DFT results

Compound, Space group, Case, Method, Result
MnBiSe2Br, No. 62, 300 K, r2SCAN+rVV10, "median phonon group velocity (heat-carrying modes, κ_max direction) 1.2 km s⁻¹; median τph (heat carriers, highest-κ direction) 7.3 ps"
CuSO4, No. 15, 300 K, r2SCAN, "median speed of the phonons responsible for heat conduction along the hardest heat-flow direction 1.6 km s⁻¹; median τph (heat carriers, lowest-κ direction) 11 ps"
VSe3, No. 11, 300 K, r2SCAN+rVV10, "median speed of the phonons responsible for heat conduction along the hardest heat-flow direction 1.1 km s⁻¹; median τph (heat carriers, lowest-κ direction) 41 ps"
BiRuO4, Pc, at 300 K, r2SCAN, "median phonon group velocity (heat-carrying modes, κ_max direction) 1.8 km s⁻¹; median τph (heat carriers, highest-κ direction) 3.8 ps"
M'-type TaLuO4, -, 300 K, r2SCAN, "median speed of the phonons responsible for heat conduction along the hardest heat-flow direction 1.5 km s⁻¹; median τph (heat carriers, lowest-κ direction) 4.9 ps"
CrB-type YGe, -, 300 K, r2SCAN, "median speed of the phonons responsible for heat conduction along the hardest heat-flow direction 2.1 km s⁻¹; median τph (heat carriers, lowest-κ direction) 12 ps"
SrCoOSe, P63mc, at 300 K, r2SCAN, "median phonon group velocity (heat-carrying modes, κ_max direction) 1.6 km s⁻¹; median τph (heat carriers, highest-κ direction) 11 ps"
In3AgAs2S2, No. 115, 600 K, r2SCAN+rVV10, "median phonon group velocity (heat-carrying modes, κ_max direction) 1.3 km s⁻¹; median τph (heat carriers, highest-κ direction) 2.7 ps"
WPr3O6Cl3, No. 176, 300 K, r2SCAN, "median speed of the phonons responsible for heat conduction along the hardest heat-flow direction 1.8 km s⁻¹; median τph (heat carriers, lowest-κ direction) 12 ps"
VBa2N3, No. 64, 600 K, r2SCAN, "median phonon group velocity (heat-carrying modes, κ_max direction) 2.3 km s⁻¹; median τph (heat carriers, highest-κ direction) 0.48 ps"
MgGa2Te4, R-3m, at 600 K, r2SCAN+rVV10, "median phonon group velocity (heat-carrying modes, κ_max direction) 1.4 km s⁻¹; median τph (heat carriers, highest-κ direction) 6.6 ps"
BiScO4, Cmmm, at 300 K, r2SCAN, "median phonon group velocity (heat-carrying modes, κ_max direction) 3.0 km s⁻¹; median τph (heat carriers, highest-κ direction) 12 ps"
C49 HfSi2, -, 300 K, r2SCAN, "median speed of the phonons responsible for heat conduction along the hardest heat-flow direction 2.5 km s⁻¹; median τph (heat carriers, lowest-κ direction) 42 ps"
MgCsSb, No. 129, 300 K, r2SCAN+rVV10, "median speed of the phonons responsible for heat conduction along the hardest heat-flow direction 0.83 km s⁻¹; median τph (heat carriers, lowest-κ direction) 15 ps"
MnLaN2, No. 59, 600 K, r2SCAN, "median phonon group velocity (heat-carrying modes, κ_max direction) 2.7 km s⁻¹; median τph (heat carriers, highest-κ direction) 2.3 ps"
IrBiAc2O8, No. 2, 300 K, r2SCAN, "median speed of the phonons responsible for heat conduction along the hardest heat-flow direction 1.3 km s⁻¹; median τph (heat carriers, lowest-κ direction) 22 ps"
CsTbCdSe3, Cmcm, at 300 K, r2SCAN+rVV10, "median speed of the phonons responsible for heat conduction along the hardest heat-flow direction 0.79 km s⁻¹; median τph (heat carriers, lowest-κ direction) 13 ps"
ZnMg2LaP3, No. 194, 600 K, r2SCAN, "median speed of the phonons responsible for heat conduction along the hardest heat-flow direction 2.5 km s⁻¹; median τph (heat carriers, lowest-κ direction) 37 ps"
ReO3F, No. 13, 300 K, r2SCAN+rVV10, "median speed of the phonons responsible for heat conduction along the hardest heat-flow direction 0.93 km s⁻¹; median τph (heat carriers, lowest-κ direction) 11 ps"
Ni(SCN)2, C2/m, at 300 K, r2SCAN+rVV10, median speed of the phonons responsible for heat conduction along the hardest heat-flow direction 1.5 km s⁻¹
Hg2MgS3, No. 44, 300 K, r2SCAN+rVV10, "median speed of the phonons responsible for heat conduction along the hardest heat-flow direction 1.1 km s⁻¹; median τph (heat carriers, lowest-κ direction) 6.1 ps"
V3CsO8, No. 11, 600 K, r2SCAN, "median speed of the phonons responsible for heat conduction along the hardest heat-flow direction 1.4 km s⁻¹; median τph (heat carriers, lowest-κ direction) 5.0 ps"
Na2Si2O5, No. 14, 300 K, r2SCAN, "median speed of the phonons responsible for heat conduction along the hardest heat-flow direction 2.1 km s⁻¹; median τph (heat carriers, lowest-κ direction) 8.2 ps"
P2Se, No. 11, 300 K, r2SCAN+rVV10, "median phonon group velocity (heat-carrying modes, κ_max direction) 2.5 km s⁻¹; median τph (heat carriers, highest-κ direction) 12 ps"